At the r2SCAN+rVV10 with HSE06 band edges level, P63/mmc LiNbO2(0001) on P63/mmc InGaO3(0001) shows a valence band offset of LiNbO2 with respect to InGaO3 of 4.29 eV and a conduction band offset of LiNbO2 with respect to InGaO3 of 3.35 eV.